Calculated properties

Calculations on Mg2ZnGa2 [Amm2] with DFT (r2SCAN) yield an elastic constant C11 of 74.3 GPa, an elastic constant C12 of 28.5 GPa, an elastic constant C13 of 46.6 GPa, an elastic constant C22 of 133 GPa, an elastic constant C23 of 40.8 GPa and an elastic constant C33 of 104 GPa.